We ran r²SCAN+rVV10 with HSE06 band edges on a SnO₂ (100) [P4₂/mnm]/ZnAl₂O₄ (110) [Fd-3m] heterostructure and found that its hole barrier from SnO₂ into ZnAl₂O₄ is -0.56 eV and its electron barrier from ZnAl₂O₄ into SnO₂ is -3.75 eV.